Calculated properties

Q: What does r²SCAN give for La2Pt9Al (space group Cmmm)?
A: The optical absorption per unit volume of a small spherical particle in water between 400 and 700 nm is 14 μm²/μm³ and the optical absorption per unit volume of a small spherical particle in water between 700 and 1350 nm is 3.9 μm²/μm³.

Task: estimate the r²SCAN+U result for MnCrSbF6 (space group C2/c).
Answer: elastic tensor component C11 47.8 GPa, elastic tensor component C12 42.4 GPa, elastic tensor component C13 35.3 GPa, elastic tensor component C22 119 GPa, elastic tensor component C23 60.4 GPa and elastic tensor component C33 59.6 GPa

Q: What does r²SCAN give for Ca2YAu (space group P4mm)?
A: The local magnetic moment on Y is 0.05 Bohr magnetons.

Q: What does r²SCAN+rVV10 shifted to the HSE06 gap give for AuSbS2 (space group R-3m)?
A: The computed absorption onset relative to the band gap is 1.36 eV, the direct absorption onset at α = 10 μm⁻¹ is 2.40 eV, the coefficient of direct absorption for 589 nm light is 0.00 per μm and the theoretical maximum power conversion efficiency of a 0.5 μm thick solar cell from direct absorption is 5.0 %.

Task: estimate the r²SCAN+rVV10 result for Sr3Ac2UP6 (space group C2/m).
Answer: electron m* at 3° relative to [10−1] 13 mₑ, electron effective mass along b 14 mₑ and electron m* at 4° relative to [101] 16 mₑ

Task: estimate the r²SCAN result for PdAg2Au (space group P4/mmm).
Answer: ρλ figure of merit along the worst transport axis 11.8 ×10⁻¹⁶ Ω m²

Q: What does PBEsol give for LiHfPtAl (space group F-43m)?
A: The electron effective mass is 1.70 mₑ.

Q: What does r²SCAN give for Sc8Co2Ru (space group C2/m)?
A: The real permittivity ε′ at 633 nm is 7.1 and the ε″(633 nm) is 19.

Task: estimate the r²SCAN+U result for Pb3Mn5V2O16 (space group P-3m1).
Answer: first-order pressure coefficient of the electronic gap -5.2 meV/GPa, computed band gap volume deformation potential 0.66 eV, computed V(∂Eg^dir/∂V) 0.42 eV, log-log slope of magnetic moment versus volume 0.23 and hydrostatic bulk modulus 125 GPa

Task: estimate the r²SCAN result for a (20-1)-oriented K2MoO3S surface (space group C2/m) (K termination above KOS).
Answer: E_surf 0.2 J m⁻²

Q: What does r²SCAN+rVV10 with HSE06 band edges give for a vacancy on the selenium sublattice in ordered ZnTe0.5Se0.5 (space group P-4m2) (at the chemical potential limit most favorable to the defect)?
A: The charge-state +2 formation energy (EF at the VB maximum) is 0.27 eV, the charge-state +1 formation energy (EF at the VB maximum) is 1.70 eV and the charge-state 0 formation energy (EF at the VB maximum) is 2.13 eV.

Task: estimate the r²SCAN result for NiPd2Se4 (space group C2/m).
Answer: atomic volume 18 A^3/atom

Task: estimate the SCAN+rVV10 result for ordered Mg0.5Hg0.5Te (space group C2/c).
Answer: orientationally averaged effective hole mass (harmonic average) 0.550 mₑ

Q: What does r²SCAN give for RaMgPH (space group P3m1)?
A: The formation energy relative to the convex hull is 0.0 meV/atom, the cohesive energy per atom is 3.10 eV atom⁻¹, the ρ_calc is 5.12 g cm⁻³ and the heat of formation with spin-orbit effects included is -0.874 eV atom⁻¹.

Task: estimate the r²SCAN result for MgZrNi2Bi2 (space group I-42d).
Answer: valence-band separation Ev1 − Ev2 0.15 eV

Task: estimate the r²SCAN result for RhPt12Ga3 (space group P4/mmm).
Answer: D(EF) 0.85 per eV per atom

Task: estimate the r²SCAN result for Cu3PSe4 (space group Pmn21) (at T = 300 K).
Answer: cubic-to-harmonic force ratio in percent at classical thermal displacements 24, four-phonon scattering as a percentage of all scattering of heat-carrying phonons 11 and percentage of κ_lat carried by phonon coherences 4

Q: What does r²SCAN give for Co5Rh (space group C2/m)?
A: The B0 is 210 GPa.

Task: estimate the HSE06 result for a random solid solution of CuInxGa1−xSe2 (x = 0.875) (space group I-42d).
Answer: computed band-gap energy (incl. SOC) 0.78 eV and computed bandgap bowing coefficient b 0.04 eV

Q: What does r²SCAN give for KMg2(BF4)F4 (space group C2/m)?
A: The computed minimum direct energy gap is 7.42 eV.

Task: estimate the r²SCAN with HSE06 band edges result for a vacancy on the cadmium sublattice in Mg5CdO6 (space group C2/m) (remark: further charges may be stable).
Answer: (−/2−) level relative to the valence band maximum 1.30 eV and (−/2−) level's depth below the conduction band minimum 3.25 eV

Q: What does r²SCAN+rVV10 give for ThPuCl6 (space group R-3)?
A: The total magnetic moment per atom is 0.8 μ_B/atom.

Q: What does r²SCAN with HSE06 band edges give for a substitutional arsenic impurity at the sulfur site in Nd10S19 (space group P42/n) (Wyckoff position 8g (0.08, 0.61, 0.75)) (remark: further charges may be stable; 4f levels left out)?
A: The (+/−) level relative to the valence band maximum is 0.50 eV and the (+/−) level's depth below the conduction band minimum is 0.69 eV.

Q: What does r²SCAN give for CaRhAg (space group Imma)?
A: The atomic volume is 19 A^3/atom.